Within AMSET without the carriers' screening of phonons (r2SCAN's bands fitted to HSE06's, with spin-orbit coupling), orthorhombic magnesium zinc sulfide (Mg$_{2}$ZnS$_{3}$) (space group Cmc2$_{1}$, no. 36) (temperature: 600, bands: hse06, carriers: electrons, doping: 19) is found to have an electron mobility at 600 K (AMSET) of 48 cm²/(V s), an AMSET electron mobility along the second-best axis at 600 K of 46 cm²/(V s), a polar optical phonon (POP) fraction of intrinsic electron scattering at 600 K of 93 %, an intrinsic electron–polar-phonon scattering rate at 600 K of 128.9 per ps, an AMSET-calculated mobility at 600 K for an electron concentration of 10¹⁹ cm⁻³ of 35 cm²/(V s) and an AMSET n-type conductivity at 600 K for n = 10¹⁹ cm⁻³ of 56 S/cm.
Within AMSET without the carriers' screening of phonons (r2SCAN's bands fitted to HSE06's, with spin-orbit coupling), orthorhombic rhodium iridium sulfide (RhIrS$_{3}$) (space group Pca2$_{1}$, no. 29) (temperature: 600, bands: hse06, carriers: electrons, doping: 19) is found to have an electron mobility at 600 K (AMSET) of 50 cm²/(V s), an AMSET electron mobility along the second-best axis at 600 K of 59 cm²/(V s), a polar optical phonon (POP) fraction of intrinsic electron scattering at 600 K of 72 %, an intrinsic electron–polar-phonon scattering rate at 600 K of 18.8 per ps, an AMSET-calculated mobility at 600 K for an electron concentration of 10¹⁹ cm⁻³ of 32 cm²/(V s) and an AMSET n-type conductivity at 600 K for n = 10¹⁹ cm⁻³ of 51 S/cm.
orthorhombic MgCu$_{2}$SiSe$_{2}$S$_{2}$ (space group Pmn2$_{1}$, no. 31) (temperature: 600, bands: hse06, carriers: electrons, doping: 19) was studied in AMSET without the carriers' screening of phonons (r2SCAN's bands fitted to HSE06's, with spin-orbit coupling), where its electron mobility at 600 K (AMSET) equals 108 cm²/(V s), its AMSET electron mobility along the second-best axis at 600 K equals 112 cm²/(V s), its polar optical phonon (POP) fraction of intrinsic electron scattering at 600 K equals 92 %, its intrinsic electron–polar-phonon scattering rate at 600 K equals 56.0 per ps, its AMSET-calculated mobility at 600 K for an electron concentration of 10¹⁹ cm⁻³ equals 70 cm²/(V s) and its AMSET n-type conductivity at 600 K for n = 10¹⁹ cm⁻³ equals 112 S/cm.